Simulation summary

BaPbCdBr6 (space group P-31c)
functional: r2SCAN+rVV10
formation energy: -1.48 eV atom⁻¹

Zn2GeTe4 (space group I-4, no. 82)
functional: HSE06
formation energy: -0.36 eV atom⁻¹

K2MgPuCl6 (space group P21/c, no. 14)
functional: r2SCAN+U
formation energy: -2.22 eV atom⁻¹

La5O2NS4 (space group P21/m)
functional: HSE06+D3
formation energy: -2.64 eV atom⁻¹

LiZrCu4 (space group F-43m, no. 216)
functional: LAK
remark: doubtful: it includes the strain energy of another functional's geometry
formation energy: -0.05 eV atom⁻¹

Hf3CrB7 (space group Cmcm)
functional: r2SCAN
formation energy: -0.90 eV atom⁻¹

Rb2NpO2Cl4 (space group C2/m, no. 12)
functional: r2SCAN+U
formation energy: -2.34 eV atom⁻¹

perovskite HoGaO3
functional: r2SCAN
formation energy: -3.04 eV atom⁻¹